Simulation summary

r2SCAN+rVV10 run on amorphous 71ZnO·15GeO2·14WO3 (remark: a learned potential made the glass) finished: harmonic heat capacity (100 K) = 0.210 J/(g K), harmonic heat capacity (150 K) = 0.294 J/(g K), harmonic heat capacity (200 K) = 0.357 J/(g K), harmonic heat capacity (250 K) = 0.404 J/(g K), harmonic heat capacity (300 K) = 0.438 J/(g K), harmonic heat capacity (400 K) = 0.484 J/(g K)
r2SCAN+rVV10 run on amorphous 91SiO2·9ZrO2 (remark: a learned potential made the glass; the cells have voids) finished: harmonic heat capacity (100 K) = 0.246 J/(g K), harmonic heat capacity (150 K) = 0.386 J/(g K), harmonic heat capacity (200 K) = 0.504 J/(g K), harmonic heat capacity (250 K) = 0.602 J/(g K), harmonic heat capacity (300 K) = 0.685 J/(g K), harmonic heat capacity (400 K) = 0.811 J/(g K)
r2SCAN+rVV10 run on a-B40N29H31 (density 2.009 g/cm³) (remark: a learned potential made the glass) finished: harmonic heat capacity (500 K) = 1.67 J/(g K), harmonic heat capacity (600 K) = 1.88 J/(g K)
r2SCAN+rVV10 run on amorphous Al68Si32 oxynitride with 31% N (remark: a learned potential made the glass) finished: harmonic heat capacity (500 K) = 0.995 J/(g K), harmonic heat capacity (600 K) = 1.06 J/(g K)